r²SCAN gives BiNiSe (P213, #198) an energy below which phonons contribute half of the electrical resistivity at 77 K of 12 meV.
GGA-PBEsol predicts that rhodium diselenide (Pnma, #62) has an energy below which phonons contribute half of the electrical resistivity at 77 K of 13 meV.